## Ba3SnSeS3 in R3m
DFT-r2SCAN results
volume of the unit cell (hexagonal axes, Z = 3): 800.2 Å³

## thallium tetrafluoroaluminate (TlAlF4) in #140
DFT-r2SCAN results
volume of the unit cell (24 atoms): 328.3 Å³

## intermetallic Ti5Ru in #123
SevenNet-0 (machine-learned potential) results
remark: doubtful: it relaxed to a cell whose proportions differ from the given one's by over 8%
volume of the unit cell (6 atoms): 98.18 Å³

## RbKLaTaO5 in #129
DFT-r2SCAN results
volume of the unit cell (Z = 2): 314.1 Å³

## BaCaPd2O5 in P21
DFT-r2SCAN results
volume of the unit cell: 257.9 Å³
number of formula units Z: 2

## cubic perovskite lead(II) zirconate
revPBE results
volume of the unit cell (Z = 1): 74.09 Å³

## CdHgTe2 in P3m1
PET-OMat-S (machine-learned potential) results
volume of the unit cell (16 atoms): 587.2 Å³

## matlockite-type BaFI
DFT-PBEsol results
volume of the unit cell (6 atoms): 166.4 Å³

## indium gallium phosphide (InGa3P4) in #156
r2SCAN0 results
volume of the unit cell: 170.6 Å³
number of atoms in the cell: 8

## InBAl2Sb2As2 in #25
DFT-PBEsol results
volume of the unit cell (Z = 1): 194.3 Å³

## PbTiO2Te in P4/mmm
MACE-MPA-0+D3(BJ) (machine-learned potential) results
volume of the unit cell (5 atoms): 90.24 Å³

## TiTaCN in #123
DFT-PBEsol results
volume of the unit cell: 40.66 Å³
number of formula units Z: 1

## BN in P63/mmc
GFN1-xTB (tight binding) results
volume of the unit cell (Z = 2): 36.76 Å³

## Li2MgBr2Cl2 in #65
PET-OMat-S (machine-learned potential) results
volume of the unit cell (Z = 2): 308.7 Å³
volume per atom: 22.05 Å³

## Sn3Ge5 in P-4m2
DFT-PBEsol results
volume of the unit cell: 217.0 Å³
number of formula units Z: 1
volume per atom: 27.13 Å³

## niobium oxide trifluoride (NbOF3) in #69
r2SCAN+rVV10 results
volume of the unit cell (40 atoms): 532.4 Å³